First-principles data

ZrNi4As2 (P42/mnm) was studied in r²SCAN, where its bulk modulus equals 187 GPa. Na<sub>3</sub>IO<sub>4</sub> (Pmn2<sub>1</sub>, orthorhombic) was studied in r²SCAN, where its electron mass (along c) equals 0.55 m_e and its electron mass (along b) equals 0.56 m_e. Within r²SCAN, In4Sn3O12 (P1) is found to have an energy above hull of 40 meV/atom, a cohesive energy of 4.63 eV/atom, a density of 7.24 g/cm³ and a formation energy with spin-orbit coupling of -1.814 eV/atom. Experimentally, In4Sn3O12 (rhombohedral, R-3) has a density of 7.303 g/cm³ (calculated X-ray density, X-ray diffraction). Within r²SCAN, Sn<sub>2</sub>OF<sub>5</sub> (C2/m, monoclinic) (at 300 K) is found to have a frequency below which heat is carried (50%) of 50 cm-1 and a frequency below which heat is carried (90%) of 257 cm-1. Within r²SCAN, Tl<sub>4</sub>UO<sub>10</sub>P<sub>2</sub> (P4<sub>2</sub>/nmc, tetragonal) is found to have a volume of 17.5 Å³/atom. Within r²SCAN, Cu<sub>4</sub>FeSc<sub>5</sub> (P4/mmm, tetragonal) is found to have a mean Bader charge (Sc) of 1.46 e, a mean Bader charge (Fe) of -1.44 e and a mean Bader charge (Cu) of -1.47 e. ScPbCsI<sub>6</sub> (P312, trigonal) was studied in HSE, where its calculated band gap equals 3.42 eV. Ti<sub>3</sub>O<sub>5</sub> (C2/m, monoclinic) was studied in GGA-PBEsol, where its magnetic moment equals 0.00 μB/atom. Within r2SCAN+U+rVV10, MnPbCaCl<sub>6</sub> (P-31c, trigonal) is found to have a sizes of spin moments (with spin-orbit coupling, Mn) of 4.49 μB. Within MACE-MPA-0 (machine-learned potential), AgNi<sub>2</sub>S<sub>4</sub> (P2/m, monoclinic) is found to have a shear modulus (Hill average) of 19.51 GPa, a Young's modulus (Hill average) of 54.03 GPa, a Poisson's ratio (Hill average) of 0.385, a longitudinal speed of sound in a polycrystal of 4.663 km/s, a transverse speed of sound in a polycrystal of 2.020 km/s and an elastic Debye temperature of 261.5 K. The (110) surface of HfNb2CN2 (I4mm) (6.7 Å film) was studied in rev-vdW-DF2, where its calculated band gap equals 0.00 eV. MnSrBaSe<sub>3</sub> (Pnma, orthorhombic) (at 600 K) was studied in r2SCAN+rVV10, where its lattice thermal conductivity equals 0.80 W/(m K), its isotopically pure lattice thermal conductivity equals 0.81 W/(m K), its lattice thermal conductivity in 100 nm grains equals 0.73 W/(m K), its lattice thermal diffusivity equals 0.55 mm²/s, its isochoric heat capacity equals 1.45 MJ/(m³ K) and its heat capacity weighted anharmonic linewidth percent of frequency equals 3.9. Within r²SCAN, Nb2Ni2Sn (P42/mnm) is found to have a resistivity times mean free path along worst axis of 30.1 ×10⁻¹⁶ Ω m² and a spin polarisation of current of 7 %. Within r2SCAN shifted to the HSE06 gap, NaP5 (Pnma) is found to have a refractive index at long wavelengths of 2.93, an electronic permittivity of 8.60, a refractive index at 589 nm of 3.37, a birefringence at long wavelengths of 0.236, a birefringence at 589 nm of 0.320 and an onset of direct absorption at 1 per μm of 2.28 eV. Within SCAN+rVV10, Cu<sub>2</sub>MgO<sub>3</sub> (Cmmm, orthorhombic) (remark: doubtful: it includes the strain energy of another functional's geometry) is found to have a formation energy of -1.32 eV/atom. CuPd<sub>2</sub>Ca<sub>8</sub> (Cm, monoclinic) was studied in r²SCAN, where its field gradient Vzz (Pd) equals -7.33 ×10²¹ V/m², its field gradient's asymmetry (Pd) equals 0.43, its quadrupole coupling size (Pd) equals 117 MHz, its highest NQR line (Pd) equals 33.9 MHz, its field gradient Vzz (Cu) equals 1.29 ×10²¹ V/m² and its field gradient's asymmetry (Cu) equals 0.95. CrCu<sub>2</sub>Rb<sub>2</sub>Te<sub>4</sub> (C2/m, monoclinic) was studied in r2SCAN+rVV10, where its sizes of spin moments (with spin-orbit coupling, Cr) equals 3.20 μB. NbAlMg<sub>2</sub>O<sub>6</sub> (Fm-3m, cubic) was studied in RPA@r2SCAN, where its formation energy equals -2.63 eV/atom. Within HSE06+SOC, CB electrons in HgAsP (R3m, rhombohedral) is found to have a highest power factor over relaxation time (with a coefficient of at least 100 microvolt per K, 300 K) of 16 ×10¹⁰ W/(m K² s). Within r2SCAN+rVV10, amorphous Hf58Sc23Si14Al5 oxynitride with 50% N (remark: a learned potential made the glass; this method failed its lab check; its conductivities tend to be low) is found to have a Allen-Feldman thermal conductivity (100 K) of 0.361 W/(m K), a Allen-Feldman thermal conductivity (150 K) of 0.505 W/(m K), a Allen-Feldman thermal conductivity (200 K) of 0.618 W/(m K), a Allen-Feldman thermal conductivity (250 K) of 0.702 W/(m K), a Allen-Feldman thermal conductivity (400 K) of 0.844 W/(m K) and a Allen-Feldman thermal conductivity (500 K) of 0.889 W/(m K). tetragonal TaO<sub>2</sub>(100) covered by orthorhombic Cu<sub>3</sub>Sn(100) was studied in r2SCAN+rVV10, where its work of separation equals 0.96 J/m², its shortest distance across equals 2.04 Å and its contact potential equals -0.04 eV. Within r2SCAN and HSE06, Ba2CuSi2O7 (C2/c) (remark: has imaginary modes) is found to have an electronic permittivity of 2.98, an ionic permittivity of 6.96, a refractive index of 1.73, a birefringence of 0.051, a reflectance below the gap of 0.071 and an electronic polarisability of 17.1 Å³ per formula unit. a (11-20)-oriented MgTlLiNaSbSe<sub>4</sub> surface (R3m, rhombohedral) was studied in r²SCAN, where its surface energy equals 0.40 J/m2. InFeZnO<sub>4</sub> (R3m, rhombohedral) was studied in r2SCAN+U, where its volume equals 11.9 Å³/atom. Ga<sub>3</sub>Ag<sub>2</sub>Ta (P4mm, tetragonal) was studied in SOGGA11, where its formation energy equals 0.05 eV/atom. FeTi<sub>2</sub>B<sub>2</sub> (P4/mbm, tetragonal) was studied in r²SCAN, where its formation energy equals -0.74 eV/atom. V2Ru3Ge (Cmmm) was studied in r²SCAN, where its elastic constant (C11) equals 431 GPa, its elastic constant (C12) equals 161 GPa, its elastic constant (C13) equals 182 GPa, its elastic constant (C22) equals 423 GPa, its elastic constant (C23) equals 183 GPa and its elastic constant (C33) equals 383 GPa. Within r2SCAN+rVV10, orthorhombic ZrPtGe(100) covered by hexagonal WN(10-12) is found to have a shortest distance across of 2.36 Å. GaCo<sub>6</sub>V (P4/mmm, tetragonal) was studied in r²SCAN, where its resistivity times mean free path along worst axis equals 13.3 ×10⁻¹⁶ Ω m² and its spin polarisation of current equals -31 %. Within MACE-MPA-0 (machine-learned potential), CuLa<sub>2</sub>LiO<sub>2</sub>Se<sub>2</sub> (P-4m2, tetragonal) is found to have a formation energy of -2.32 eV/atom. Zr5Fe2Pt (I4/mcm) was studied in r²SCAN, where its magnetic moment equals 0.00 μB/atom. GaPtNb (P-6m2, hexagonal) was studied in r²SCAN, where its colour CIELAB (L*) equals 79, its colour CIELAB (a*) equals -2, its colour CIELAB (b*) equals -3 and its colour CIELAB (C*) equals 4.